## La2Pt8As (space group Amm2, orthorhombic)
PBEsol results
electron-phonon-coupling-weighted log-average phonon energy: 10.8 meV
twice the first moment of the Eliashberg function α²F(ω): 46 meV²